compound  space group  functional  result
LaNiZnSn2  P4/nmm  r2SCAN meta-GGA  density 7.70 g/cm3; modulus of hydrostatic compression 83.1 GPa
ZnIn2SnAs4  I-42m  r2SCAN+rVV10  density 5.58 g/cm3; energy relative to competing phases 6 meV/atom; E_coh per atom 3.13 eV per atom